Computed values

CsPb$_{2}$Nb$_{3}$O$_{10}$ (P4/mmm); r²SCAN; ΔH$_{f}$ -2.49 eV/atom
KBaAu$_{2}$Sb$_{2}$ (P$\bar{3}$m1); r²SCAN+rVV10; ρ 7.25 g cm⁻³; formation energy with respect to competing phases 14 meV/atom; cohesive energy of the solid 3.47 eV/atom; total density of states (TDOS) at E$_{F}$ 0.24 per eV per atom
LiCd2AlS4 (I-4); HSEsol; net spin moment 0.00 μB/atom
SrCdBi2 (I4/mmm); r²SCAN, from the optical spectrum; Drude plasma frequency 4.28 eV
SrAu$_{2}$Hg (Fm$\bar{3}$m); PET-OMat, harmonic (on a structure that the potential relaxed and DFT didn't); lowest zone-center optical phonon frequency (MLIP, imaginary shown as negative) 47 cm⁻¹; maximum phonon frequency at Γ from a machine-learned interatomic potential (no NAC) 120 cm⁻¹; phonon ω$_{min}$ over cell-doubling q (ML potential, < 0 if imaginary) -26 cm⁻¹; most negative phonon frequency (MLIP, 0 if no imaginary modes) -26 cm⁻¹; maximum phonon frequency (machine-learning potential) 122 cm⁻¹
LuFeO3 (R3c); r²SCAN+U; net spin moment 0.00 μB/atom; vs measured: LuFeO3 (orthoferrite, Pnma): saturation moment per atom 0.0108 μB (in a saturating field, weak ferromagnetic moment of canted antiferromagnet)
TiNi$_{8}$ (I4/mmm); r²SCAN; cell volume per atom 10.9 Å³/atom
Yb2Mg(BO3)2 (R-3m); r²SCAN; ion-clamped dielectric constant (r²SCAN) 4.35
HfPtS$_{4}$ (P2/m), biaxial ε$_{∥}$ = -1.2%, (100) plane; PBE+D3(BJ); E$_{strained}$ − E$_{unstrained}$ 2.803 meV/atom; mean biaxial stress (tension positive) -1.842 GPa
MgZnO$_{2}$ (R3m); GGA-PBEsol; unit-cell parameter a 3.231 Å; c-axis lattice parameter 15.69 Å; ρ 4.273 g cm⁻³; average distance from each atom to its closest neighbor 1.968 Å; shortest Zn–neighbor distance in the first coordination shell 1.968 Å; maximum distance from Zn to its first-shell neighbors 1.983 Å
LaBi$_{3}$O$_{4}$S$_{2}$ (Amm2); at 0 K, PBEsol; maximum clamped Pockels coefficient r^S 6.59 pm/V; maximum clamped electro-optic figure of merit n³r 181.7 pm/V; max. n³r^S/ε (ε parallel to the field) 2.67 pm/V
TiTaIr$_{2}$ (P4/mmm); LDA; ΔH$_{f}$ -0.74 eV/atom